DFT results

Na4LiPa3Se8 in R-3m was studied in r2SCAN+rVV10, where its principal EFG component V$_{zz}$ at the Li site equals 0.01 ×10²¹ V/m².
Within r2SCAN+rVV10, monoclinic C$_{7}$H$_{7}$ClCuN in P2$_{1}$/c, #14 is found to have an E above hull of 216 meV atom⁻¹, an energy of cohesion of 4.83 eV/atom and a ρ$_{calc}$ of 1.87 g cm⁻³.
BaCa2CoF8 in P2/m was studied in r2SCAN+U, where its C44 equals 28.1 GPa, its C55 equals 18.0 GPa, its C66 equals 35.9 GPa, its C15 equals -0.7 GPa, its C25 equals 3.7 GPa and its C35 equals -4.0 GPa.
triclinic La$_{3}$Y$_{13}$O$_{24}$ in P1, #1 was studied in HSE06, where its optical permittivity ε$_{opt}$ equals 3.60, its RI equals 1.90, its linear birefringence equals 0.001, its below-gap reflectance equals 0.096 and its α$_{e}$ equals 68.9 Å³ per formula unit.
Within r2SCAN with spin–orbit coupling, monoclinic La$_{2}$ScGaO$_{6}$ in P2$_{1}$/c, #14 is found to have a r2SCAN band gap with spin-orbit coupling of 4.85 eV.
Hg on the Na site (Hg$_{Na}$) (site 3 of 3) in rhombohedral Na$_{3}$InCl$_{6}$ in R3, #146 (1 out of 9) was studied in r²SCAN, where its net magnetic moment of the simulation cell (spin only) equals 1 μ_B and its largest local magnetic moment (spin contribution) equals 0.435 μ_B.
rhombohedral Fr$_{2}$NaRh$_{3}$F$_{12}$ in R$\bar{3}$m, #166 was studied in r²SCAN, where its ΔE(VB1–VB2) equals 0.00 eV.
Within r2SCAN+rVV10, cubic PbTiO$_{3}$(100) covered by cubic TiN(100) is found to have a shortest interfacial contact distance of 1.93 Å and an interfacial dipole of -1.09 eV.
Cs2PdI6 in Fm-3m was studied in r2SCAN+rVV10, where its onset of interband transitions equals 0.64 eV, its solar absorptivity of the opaque material equals 72 %, its visible transmittance T$_{vis}$ at a film thickness of 10 nm equals 87 % and its mean imaginary part of the interband dielectric function from 800 to 2500 nm equals 7.4.
cubic AlCr$_{5}$Se$_{8}$ in F$\bar{4}$3m, #216 was studied in HSE06, where its calculated E$_{g}$ equals 0.86 eV.
Within r2SCAN+U, monoclinic MnVP$_{2}$O$_{7}$ in C2, #5 is found to have a C11 of 243 GPa, a C12 of 67.1 GPa, a C13 of 93.5 GPa, a C22 of 196 GPa, a C23 of 120 GPa and a C33 of 188 GPa.
Within r²SCAN, monoclinic Ba$_{2}$SrNpO$_{6}$ in P2$_{1}$/c, #14 is found to have an E above hull of 0.0 meV atom⁻¹, an energy of cohesion of 5.98 eV/atom, a ρ$_{calc}$ of 6.71 g cm⁻³ and a formation energy per atom including spin-orbit coupling of -3.286 eV/atom. Experimentally, Ba2SrNpO6 (phase not stated) has a formation enthalpy of -3122.5 kJ/mol, or -3.2363 eV/atom (298.15 K).